Simulation summary

Within r2SCAN, Sc3Na3GeO8 in R-3m is found to have a shortest Ge–O distance of 1.94 angstrom, a shortest Sc–O distance of 2.09 angstrom and a shortest Na–O distance of 2.40 angstrom.